Calculated properties

## Pb2WO5 (space group Cc)
r2SCAN+rVV10 results
compression modulus: 63 GPa

## Mg3Ga12Sn (space group P4/mmm)
r2SCAN results
Ga 4s orbital occupancy per atom: 1.3
occupied Ga 4s band center relative to the Fermi level: -5.53 eV
Ga 4p orbital occupancy per atom: 2.1
occupied Ga 4p band center relative to the Fermi level: -3.97 eV
Sn 5s orbital occupancy per atom: 1.5
occupied Sn 5s band center relative to the Fermi level: -6.49 eV

## Ge7Si25 (space group P1), Si vacancy, site 1a at 0.87 0.88 0.13
HSE06 results
transition level ε(0/-1) measured from the VBM: 0.62 eV
transition level ε(0/-1) measured down from the CBM: 0.45 eV
transition level ε(-1/-2) measured from the VBM: 0.86 eV
transition level ε(-1/-2) measured down from the CBM: 0.20 eV

## tetragonal Lu2Ge2O7(100) surface, O-terminated, with O, O and LuGeO beneath
r2SCAN results
O surface-atom displacement along the outward normal, referenced to the slab center: 0.01 angstrom

## Pb6MoO6(BO3)2 (space group Cmcm)
r2SCAN+rVV10 results
magnitude of e²qQ/h at the B site: 2.61 MHz
position of the highest-frequency peak in the boron NQR spectrum: 1.31 MHz

## Ca2PbCl6 (space group P-31m)
r2SCAN+rVV10 results
E_f: -2.32 eV/atom

## Sb (01-15)/AlAs (110) interface
r2SCAN+rVV10 with HSE06 band edges results
remark: this method failed a lab check: a barrier's change between two metals on one substrate
n-type Schottky barrier: 1.01 eV
p-type Schottky barrier: 0.969 eV

## BiInSnO6 (space group P4_2nm)
r2SCAN results
average Bader charge of Bi: 2.66 e
average Bader charge of In: 2.04 e
average Bader charge of Sn: 2.61 e
average Bader charge of O: -1.22 e

## Cu2InAlS4 (space group I-42m), nitrogen replacing sulfur (N_S), in the growth limit that most favours this defect
r2SCAN with HSE06 band edges results
remark: further charges may be stable
E_form at the VBM (q = 0): 2.47 eV
E_form at the VBM (q = -1): 3.14 eV

## BiInS(100) surface (space group C2/m), S-terminated, with Bi beneath
r2SCAN+rVV10 results
S surface-atom displacement along the outward normal, referenced to the slab center: 0.00 angstrom

## LiSrNiF6 (space group P-31c)
r2SCAN+U results
net magnetization: 0.00 μB per atom

## Eu6Mg7H26 (space group C2/m)
r2SCAN results
crystallographic density D_x: 4.16 g/cm³

## CuZnGa3 (space group P-1)
r2SCAN results
main component V_zz of the EFG tensor at Cu: 0.79 ×10²¹ V/m²
Cu-site field-gradient asymmetry parameter: 0.77
magnitude of e²qQ/h at the Cu site: 4.20 MHz
position of the highest-frequency peak in the copper NQR spectrum: 2.30 MHz
main component V_zz of the EFG tensor at Zn: -3.99 ×10²¹ V/m²
Zn-site field-gradient asymmetry parameter: 0.34

## V3Te (space group Pm-3n)
r2SCAN results
interband ε_2 at 3 eV: 18
interband ε_2 at 5 eV: 7.1

## Sr2Pd3CuAl4 (space group P-4m2)
r2SCAN results
interband ε_2 at 0.5 eV: 101
interband ε_2 at 0.75 eV: 53
interband ε_2 at 1 eV: 35
interband ε_2 at 1.25 eV: 27
interband ε_2 at 1.5 eV: 17
interband ε_2 at 2 eV: 12

## SrNi2V2O8 (space group I4_1cd)
r2SCAN+U results
average Sr vibrational frequency ω_av: 105 cm⁻¹
average Ni vibrational frequency ω_av: 220 cm⁻¹
average V vibrational frequency ω_av: 420 cm⁻¹
average O vibrational frequency ω_av: 441 cm⁻¹